Simulation summary

When orthorhombic SnHfSi2O8 (Cmmm, No. 65) (fixed SnGeSi2O8 cell) is calculated with HSEsol, the computed direct band gap is 5.398 eV.

We ran r2SCAN, against HSE06's band edges on Nb substituting for B in tetragonal NaB3 (P4/mbm, No. 127) and found that its donor ionization energy ΔE_D from the conduction band edge is 0.96 eV and its ionization energy of the deepest defect level, measured from the nearer band edge is 0.58 eV.